Calculated properties

compound	space group	theory	remark	magnetic moment [μB/formula unit]
PaCuPO	P4/nmm	r2SCAN meta-GGA	-	0.87
monoclinic Pd2Pt2In	C2/c	r2SCAN meta-GGA	-	0.00
trigonal Co7Pd3	P3m1	r2SCAN meta-GGA	another spin order may be lower	14.09
trigonal PbCd7Cl12F6	P312	r2SCAN meta-GGA	-	0.00
tetragonal Y3Ir4Tl2	I4/mmm	r2SCAN meta-GGA	-	0.00
Mn3Fe2Ni	Pmm2	DFT (PBEsol)	doubtful; another spin order may be lower	2.08
hexagonal Zr6TcTe2	P-62m	r2SCAN meta-GGA	the magnetic order is undecided	0.00
Th5SiSe5	C2/m	r2SCAN meta-GGA	-	0.00
Cu2CoO5	C2/c	r2SCAN meta-GGA	-	0.00
monoclinic Os2Si2TeSe	P21	DFT (PBEsol)	-	0.00
SrPbRu2O6	Imm2	WC	another spin order may be lower	3.30
orthorhombic Cs2TiO3	Cmcm	r2SCAN meta-GGA	-	0.00
tetragonal Fe2As	P4/nmm	vdW-DF-cx	in its own antiferromagnetic order	0.00
Na(BH4)2	Fm-3m	r2SCAN meta-GGA	-	0.00
rhombohedral Bi2O2Se	R-3	r²SCAN+D4	-	0.00
orthorhombic Ho2Ni2Cd3	Cmmm	r2SCAN meta-GGA	4f moments left out	0.00